Simulation summary

formula  space group  system  functional  remark  net magnetization [Bohr magnetons per atom]
Fe₄Pt₆CoNi intermetallic  P4/mmm, tetragonal  1 + 1 superlattice  r2SCAN+rVV10  -  1.49
F₆H₆O₂U  C2/m, monoclinic  -  r2SCAN+rVV10  -  0.13
tetragonal NbO₄Y  I4₁/a, tetragonal  -  DFT (r2SCAN)  -  0.00
Ba₂O₈Se₂Sr₂Zr₃  I4/mmm, tetragonal  -  DFT (r2SCAN)  -  0.00
rhenium fluoride ReF₆  R3̄, rhombohedral  at 4 GPa  r2SCAN+D3(BJ)  -  0.14
TaMo3Ga2C2  P3m1  -  DFT (r2SCAN)  -  0.00
magnesium zinc cobalt fluoride MgZn₂CoF₈  P1̄, triclinic  -  DFT-LDA  -  0.25
Ba2MnMoO6  I4/m  on the lattice of Sr2MnMoO6  MS0  doubtful  0.10
BrI₃Pu  Imma, orthorhombic  -  r2SCAN+rVV10  -  0.00
magnesium tin oxide Mg₄SnO₅  I4/mmm, tetragonal  -  r2SCAN+rVV10  -  0.00
strontium bismuth telluride Sr₄BiTe₃  Pm3̄m, cubic  -  r2SCAN+rVV10  -  0.02
barium nickel hydride BaNiH₃  P6₃/mmc, hexagonal  -  DFT (r2SCAN)  the magnetic order is undecided  0.00